Simulation summary

Bi2O(SeO3)(SeO4) (space group C2/c), (001) surface
functional: r2SCAN+rVV10
surface ionisation potential from a semi-local functional: 8.82 eV
surface electron affinity at the semilocal level: 5.57 eV

Sc2Ti2O7 (space group C2/m), (021) surface
functional: r2SCAN+rVV10
surface ionisation potential from a semi-local functional: 7.56 eV
surface electron affinity at the semilocal level: 3.35 eV

K5CuSb2(10-11) surface (space group R-3m)
functional: r2SCAN+rVV10
surface ionisation potential from a semi-local functional: 2.08 eV
surface electron affinity at the semilocal level: 0.75 eV